Computed values

crystal  space group  functional  reaction energy for replacement of a hole by a proton [eV]
O12Si5Ti  #5  derived from the study of a defect (r²SCAN, against HSE06's band edges), and from the study of self-trapping (r²SCAN, with the carrier's self-interaction removed)  -1.75